Computed values

Crystal; Space group; Case; Functional; Remark; Result
CdIn4As4S; R3m; S on As's site, site 3a at 0 0 0.95, in the growth that favours it most; r2SCAN+rVV10 with HSE06 band edges; Its formation energy is below zero at every Fermi level, so either the crystal takes up this defect in bulk, or a competing phase that would limit it isn't listed; formation energy ΔEf with the Fermi level at the center of the bandgap -0.34 eV
barium platinum arsenide BaPt₃As; Cmcm, orthorhombic; -; r2SCAN; -; "lightness in the CIE L*a*b* color space 74; colour parameter a* 0.00; b* (CIELAB color) -3; C*ab 3"
Y-Nb-Fe compound YNb₃Fe₈; P3m1, trigonal; -; r2SCAN; -; "density 7.80 g/cm^3; energy above the convex hull of competing phases 49 meV atom⁻¹; cohesive energy of the solid 5.04 eV atom⁻¹; D(EF) 0.77 per eV per atom"
tin selenide SnSe₂; I-42d, tetragonal; -; r2SCAN+rVV10 and r2SCAN; -; "effective e33 along the optimum direction 0.07 C m⁻²; highest longitudinal piezoelectric charge constant d 3.1 pC/N; maximum shear piezoelectric coefficient d 15.9 pC/N; abs(dh) 0.0 pC/N; highest longitudinal piezoelectric coefficient g 30.9 mV m/N; largest squared electromechanical coupling coefficient for thickness vibration 0.1 %"
ThOs2B2; Fddd; -; r2SCAN; -; "elastic modulus c11 300 GPa; elastic modulus c12 169 GPa; elastic modulus c13 208 GPa; elastic modulus c22 399 GPa; elastic modulus c23 136 GPa; elastic modulus c33 291 GPa"
TiSn3S8; P2/m; sheet, 2 layers; r2SCAN; -; electron effective mass 0.45 mₑ
barium zinc arsenide BaZn₂As₂; P-3m1, trigonal; -; r2SCAN; -; "phonon contribution to the Helmholtz free energy (T = 50 K) 23 meV atom⁻¹; phonon contribution to the Helmholtz free energy (T = 100 K) 18 meV atom⁻¹; phonon contribution to the Helmholtz free energy (T = 200 K) -6 meV atom⁻¹; phonon contribution to the Helmholtz free energy (T = 298 K) -42 meV atom⁻¹; phonon contribution to the Helmholtz free energy (T = 600 K) -195 meV atom⁻¹; phonon contribution to the Helmholtz free energy (T = 1000 K) -457 meV atom⁻¹"
Bi₂Te₂S/PtO₂ bilayer; -; -; r2SCAN+rVV10 with HSE06 band edges; this method failed a lab check: barrier for holes; hole barrier from PtO₂ into Bi₂Te₂S -2.255 eV